First-principles data

Formula, Space group, Functional, Result
GaSnTaO6, Pbcn, r2SCAN, depth of the electron polaron state below the conduction band minimum 1.48 eV; stabilization energy due to electron self-trapping 0.37 eV
double perovskite CaSr₂TeO₆, -, r²SCAN+rVV10, depth of the electron polaron state below the conduction band minimum 2.36 eV; stabilization energy due to electron self-trapping 0.85 eV; E_ST (electron localised on a metal or metalloid) 0.85 eV
orthorhombic Ba2SiO4, Pnma, r2SCAN, depth of the electron polaron state below the conduction band minimum 1.40 eV; stabilization energy due to electron self-trapping 0.21 eV
M'-YTaO4, P2/c, r2SCAN, depth of the electron polaron state below the conduction band minimum 1.39 eV; stabilization energy due to electron self-trapping 0.49 eV; Ta-centered electron polaron level depth 1.39 eV
monoclinic ordered W₀.₅Mo₀.₅O₃, Pc, r2SCAN, depth of the electron polaron state below the conduction band minimum 0.92 eV; stabilization energy due to electron self-trapping 0.19 eV
RbNbO3, P-1, r2SCAN, depth of the electron polaron state below the conduction band minimum 1.51 eV; stabilization energy due to electron self-trapping 0.63 eV; Nb-centered electron polaron level depth 1.51 eV